Simulation summary

ordered Cd₀.₂₅Hg₀.₇₅S (space group No. 160), -2.4% uniaxial deformation along [112̄0]
functional: GAM
strain energy Es: 2.530 meV atom⁻¹
uniaxial stress (+ tensile, − compressive): -1.101 GPa